First-principles data

Calculations on LaAg2Zn2 in Fmmm with r2SCAN yield a cell volume of 416.1 Å³, a number of atoms in the cell of 20 and a volume per atom of 20.80 Å³.
Calculations on Co₂C (dicobalt carbide) in Pnnm, no. 58 with MACE-MPA-0 (machine-learned potential) yield a cell volume (6 atoms) of 54.92 Å³.
Calculations on Mo₂CoB₂ in P4/mbm, no. 127 with r2SCAN yield a cell volume of 103.1 Å³ and a number of formula units Z of 2.
Calculations on LaOsSi₃ in I4mm, no. 107 with PET-OMat-S (machine-learned potential) yield a cell volume of 184.7 Å³ and a number of atoms in the cell of 10.
With r²SCAN+rVV10, we obtain for Fe₃WN₄ in Pmn2₁, no. 31 a cell volume of 183.4 Å³ and a number of atoms in the cell of 16.
With PET-OMAD-S (machine-learned potential), we obtain for LaPd₂Al₂ in P4/nmm, no. 129 a cell volume of 192.1 Å³ and a number of atoms in the cell of 10.
With r²SCANh, we obtain for Na2LiScO2(N3)2 in C2/m a cell volume (Z = 4) of 548.2 Å³.
With PET-OMat-S (machine-learned potential), we obtain for IrPt₂Fe in Pmmm, no. 47 (remark: not the ground state) a cell volume of 58.35 Å³ and a number of atoms in the cell of 4.